Cs2 O3 Pu1 in Cmc2<sub>1</sub> was studied in r2SCAN, where its hole mass parallel to the c-axis equals 1.6 m_0.
Within r²SCAN with HSE06 band edges, TaPt<sub>3</sub> on top of AlGaN<sub>2</sub>(0001) (remark: this method failed its lab check) is found to have a Schottky barrier to the conduction band of 1.80 eV and a Schottky barrier to the valence band of 2.38 eV.
Within HSE06, on the structure from r²SCAN+U, of the electrons alone, at long wavelengths, O4 Ti1 V2 in Fd-3m is found to have an optical refractive index of 2.441 and a refractive index anisotropy (Δn) of 0.000.
Within HSE06+D3, Br1 H2 La1 in R-3m (under 6 GPa pressure) (remark: without LO-TO splitting) is found to have a top zone-centre optical mode of 1225 cm⁻¹.
Pd13 S3 in Fd-3m was studied in r2SCAN, where its Pd 4d partial density of states at the Fermi level per eV per Pd atom equals 0.64 and its S 3p partial density of states at the Fermi level per eV per S atom equals 0.65.
HfTiN in P4/nmm was studied in HSE06, where its density of states N(E) averaged over approximately E<sub>F</sub> ± 0.2 eV equals 0.341 states/eV per atom, its VRH shear modulus G equals 128.3 GPa, its Young's modulus (Voigt–Reuss–Hill average) equals 318.7 GPa, its elastic modulus C<sub>11</sub> equals 367.8 GPa, its elastic modulus C<sub>12</sub> equals 138.6 GPa and its elastic modulus C<sub>13</sub> equals 134.6 GPa.
Within r²SCAN + spin-orbit coupling, As1 Ge1 P1 Zn1 in R3m (remark: The undoped crystal's own electrons and holes change the coefficient by 10 μV/K or more up to 10²⁰ per cm³ at 300 K, up to 10²⁰ at 600 K and up to 10²⁰ at 900 K, and the second set's often at heavier doping and lower temperature too. Those values, of which some even have their sign reversed, hang on the overlap, and on giving electrons and holes the same relaxation time. r2SCAN can close a real gap. HSE06 gives these bands a gap of 0.04 eV) is found to have a 300 K conductivity-to-relaxation-time ratio (undoped) of 4.1 ×10¹⁸ per Ω m s, a 600 K conductivity-to-relaxation-time ratio (undoped) of 10 ×10¹⁸ per Ω m s and a 900 K conductivity-to-relaxation-time ratio (undoped) of 18 ×10¹⁸ per Ω m s.
Within r2SCAN, Mo5 V3 in P4/mmm (under biaxial strain of -1.5% in the (001) plane) is found to have a lattice parameter a of 3.037 Å, a c-axis lattice parameter of 12.45 Å, a mass density of 9.145 g cm⁻³, an average nearest-neighbor distance of 2.645 Å, a shortest V nearest-neighbour distance of 2.638 Å and a largest V–ligand distance in the first coordination shell of 2.653 Å.
O6 Pb2 Sb1 Y1 in C2/m (+4.5% [001]/[010] shear strain) was studied in r2SCAN, where its strain-induced change in total energy equals 6.105 meV/atom and its shear component of the stress tensor equals 3.052 GPa.
The (11-21) surface of ZrOsAs in P-62m (ending in 2 As over 2 Zr) was studied in r2SCAN, where its work function equals 4.67 eV.
SrAg2F11 in I4/mcm was studied in r2SCAN, where its effective mass of conduction electrons within the a–b plane equals 1.6 m_0 and its electron effective mass along the c axis equals 2.4 m_0.
F2 Ni4 O8 P1 V1 in Cc was studied in r²SCAN+U, where its B<sub>0</sub> equals 126 GPa.
As2 K3 Pt2 Rb1 in Pm was studied in r²SCAN+rVV10, where its Pt 5d partial density of states at the Fermi level per eV per Pt atom equals 0.39, its As 4s partial density of states at the Fermi level per eV per As atom equals 0.001 and its As 4p partial density of states at the Fermi level per eV per As atom equals 0.57.
Ag1 Au5 In1 in C2/c was studied in r2SCAN, where its EFG V<sub>zz</sub> (Ag) equals 8.17 ×10²¹ V/m², its η<sub>Q</sub>(Ag) equals 0.69, its EFG V<sub>zz</sub> (In) equals 15.4 ×10²¹ V/m², its η<sub>Q</sub>(In) equals 0.15, its In NQCC (absolute value) equals 287 MHz and its highest ν<sub>NQR</sub>(In) equals 47.8 MHz.
Sn3 Te1 in P4/mmm was studied in HSE06 (remark: doubtful), where its density of states N(E) averaged over approximately E<sub>F</sub> ± 0.2 eV equals 0.363 states/eV per atom and its mean Fermi speed equals 8.593 10⁵ m/s.
Within PET-MAD-S 1.6 (machine-learned potential), Hf2 Nb2 Si3 in C2/m is found to have a B<sub>0</sub> of 143 GPa.
Within Boltzmann equation in r²SCAN+U, NaGdCu6O8 in Pm-3 is found to have a relative contribution of phonon coherences to the lattice thermal conductivity at 300 K (BTE, r2SCAN+U) of 4.44 % and a mean fractional phonon linewidth ⟨Γ/ω⟩ at T = 300 K from r²SCAN+U of 1.4 %.
Within r2SCAN, Hf4 Ir5 Mg1 in P4/mmm is found to have an atomic volume of 17.0 Å^3/atom.
The (3 0 1) surface plane of Fe8 Mn1 in I4/mmm was studied in r2SCAN, where its work function equals 4.73 eV.
Ge2 Mn1 Pd1 Y1 in I-4m2 was studied in PBEsol, where its density of states N(E) averaged over approximately E<sub>F</sub> ± 0.2 eV equals 0.624 states/eV per atom, its spin polarization ratio near the Fermi energy equals -17.93 % and its largest atomic spin magnetic moment equals 3.179 μ_B.
Ge1 Se1 Te3 Zr1 in Cmc2<sub>1</sub> was studied in r²SCAN+rVV10, where its minimum tellurium–selenium bond distance d<sub>min</sub> equals 2.55 Å, its minimum germanium–tellurium bond distance d<sub>min</sub> equals 2.67 Å and its minimum zirconium–selenium bond distance d<sub>min</sub> equals 2.76 Å.
Within r²SCAN+rVV10, the (0 0 1) surface plane of Cu1 Fe1 Pd3 in Cmcm (slab thickness = 7.7 Å) is found to have a calculated energy gap of 0.00 eV.
Within r2SCAN, Ca1 Ge2 Pd2 in I4/mmm is found to have a second-order elastic constant C<sub>11</sub> of 145 GPa, a second-order elastic constant C<sub>12</sub> of 49.9 GPa, a second-order elastic constant C<sub>13</sub> of 84.9 GPa, a second-order elastic constant C<sub>33</sub> of 149 GPa, a second-order elastic constant C<sub>44</sub> of 35.4 GPa and a second-order elastic constant C<sub>66</sub> of 19.1 GPa.
Within r²SCAN with HSE06 band edges, interstitial Se in Cu3PSe2S2 in Pmn21 (in the growth that favours it most) (remark: further charges may be stable) is found to have an E<sub>f</sub>(q = -2, E<sub>F</sub> = E<sub>VBM</sub>) of 5.71 eV.